{"compound": "Ho2S", "space_group": "Pnma", "method": "r²SCAN", "formation energy [eV per atom]": -1.46}